Computed values

La2CoVO6 in P21/c / PBE / ρ_calc 6.61 g/cm3 / formation energy with respect to competing phases 152 meV/atom / cohesive energy Ec 6.39 eV/atom / DOS(EF) 0.29 per eV per atom
uranium gold silicide (UAu2Si2) in I4/mmm / PBE / ρ_calc 12.28 g/cm3 / formation energy with respect to competing phases 17 meV/atom / cohesive energy Ec 4.55 eV/atom / DOS(EF) 1.28 per eV per atom
BeAuF5 in C2/c / r²SCAN+rVV10 / ρ_calc 6.07 g/cm3 / formation energy with respect to competing phases 119 meV/atom / cohesive energy Ec 3.78 eV/atom / DOS(EF) 0.07 per eV per atom
Na2DyScSe4 in R-3m / LDA / ρ_calc 5.21 g/cm3